YO2 [P-1] / optB88-vdW / unit cell volume (Z = 3): 121.4 Å³
As2S9 [R32] / r²SCAN / unit-cell volume (hexagonal axes, 33 atoms): 1223 Å³